DFT results

amorphous Hf42La31Zr16Ti11 oxide / r²SCAN with HSE06's shift (remark: a learned potential made the glass) / theoretical Tauc gap 4.644 eV / refractive index at 633 nm 2.101